DFT results

Within r2SCAN with HSE06's shift, glassy InZnGaOx (In:Zn:Ga = 51:37:12) (remark: a learned potential made the glass) is found to have a refractive index at 633 nm of 2.125. glassy ZnInOx (Zn:In = 74:26) was studied in r2SCAN with HSE06's shift (remark: a learned potential made the glass), where its refractive index at 633 nm equals 2.146. Within r2SCAN with HSE06's shift, amorphous In47Zn30Al12Sn11 oxide (remark: a learned potential made the glass) is found to have a refractive index at 633 nm of 2.049. amorphous Sn56Ga30Zn9In5 oxide was studied in r2SCAN with HSE06's shift (remark: a learned potential made the glass), where its refractive index at 633 nm equals 2.061. Within r2SCAN with HSE06's shift, glassy SiCNH (atomic ratio Si:C:N:H = 37:31:14:18, ρ = 2.300 g/cm³) (remark: a learned potential made the glass; this method failed a lab check: refractive index) is found to have a refractive index at 633 nm of 2.223. amorphous In68Sn32 oxide was studied in r2SCAN with HSE06's shift (remark: a learned potential made the glass), where its refractive index at 633 nm equals 2.131. glassy SiNH (atomic ratio Si:N:H = 64:22:14, ρ = 2.447 g/cm³) was studied in r2SCAN with HSE06's shift (remark: a learned potential made the glass; this method failed a lab check: refractive index), where its refractive index at 633 nm equals 3.481. Within r2SCAN with HSE06's shift, glassy B0.43N0.29C0.28 (ρ = 3.231 g/cm³) (remark: a learned potential made the glass; this method failed a lab check: refractive index) is found to have a refractive index at 633 nm of 2.662. Within r2SCAN with HSE06's shift, glassy Ga0.66Sn0.19Si0.15O1.67 (remark: a learned potential made the glass) is found to have a refractive index at 633 nm of 1.864. amorphous Sn64Zn25Ge11 oxide was studied in r2SCAN with HSE06's shift (remark: a learned potential made the glass), where its refractive index at 633 nm equals 2.049. Within r2SCAN with HSE06's shift, glassy SnZnInOx (Sn:Zn:In = 53:39:8) (remark: a learned potential made the glass) is found to have a refractive index at 633 nm of 2.099. melt-quenched amorphous silicon-carbon-hydrogen (41 at.% Si, 27 at.% C and 32 at.% H, density 2.045 g/cm³) was studied in r2SCAN with HSE06's shift (remark: a learned potential made the glass; this method failed a lab check: refractive index), where its refractive index at 633 nm equals 2.466. amorphous In56Zn28Al16 oxide was studied in r2SCAN with HSE06's shift (remark: a learned potential made the glass), where its refractive index at 633 nm equals 2.046.